First-principles data

Task: estimate the DFT-PBEsol result for cubic ordered Mo₀.₁₂₅W₀.₈₇₅ [Im3̄m] (remark: doubtful: the k-mesh, or the interpolation on it, may be too coarse).
Answer: electron-phonon mass enhancement parameter λ 0.327 and electron mean free path (EMFP) at 300 K 15.66 nm

Q: What does DFT-PBEsol give for AlB2-type tantalum diboride [P6/mmm] (uniaxially strained by -3.6% along [112̄0])?
A: The electron-phonon mass enhancement parameter λ is 0.859 and the electron mean free path (EMFP) at 300 K is 6.450 nm.

Q: What does DFT-PBEsol give for cubic LaMg₃ [Fm3̄m]?
A: The electron-phonon mass enhancement parameter λ is 0.298 and the electron mean free path (EMFP) at 300 K is 8.112 nm.

Task: estimate the DFT-PBEsol result for CaLi [Pm-3m].
Answer: electron-phonon mass enhancement parameter λ 0.179 and electron mean free path (EMFP) at 300 K 17.84 nm

Task: estimate the DFT-PBEsol result for B2 ScRu [Pm-3m].
Answer: electron-phonon mass enhancement parameter λ 0.424 and electron mean free path (EMFP) at 300 K 9.399 nm

Task: estimate the DFT-PBEsol result for orthorhombic Ga (elemental gallium) [Cmce] (uniaxially strained by -1% along [100]).
Answer: electron-phonon mass enhancement parameter λ 0.412 and electron mean free path (EMFP) at 300 K 13.47 nm
Experimentally, unstrained Ga (Cmce) has an electron–phonon coupling constant of 0.42 (by McMillan's formula, from superconducting Tc).

Q: What does DFT-r2SCAN give for face-centered cubic platinum?
A: The electron-phonon mass enhancement parameter λ is 0.696 and the electron mean free path (EMFP) at 300 K is 5.069 nm.
In experiments on Pt (Fm-3m), the electron–phonon coupling constant is 0.6 (empirical, from tunnelling, Tc and specific heat).

Q: What does DFT-PBEsol give for B2 LuAu?
A: The electron-phonon mass enhancement parameter λ is 0.445 and the electron mean free path (EMFP) at 300 K is 6.387 nm.